Calculated properties

Compound & Theory & Remark & Total thermal conductivity κ_tot at T = 300 K [W/mK] & Electronic part of the thermal conductivity (κel) at 300 K [W/mK] & Vibrational thermal conductivity at 300 K [W/mK] \\
\hline
W0.6Ir0.4 glass & DFT (r2SCAN) & a learned potential made the glass; this method failed its lab check & 5.36 & 4.74 & 0.62 \\
W0.68Zr0.32 glass & DFT (r2SCAN) & a learned potential made the glass; this method failed its lab check & 5.37 & 4.83 & 0.54 \\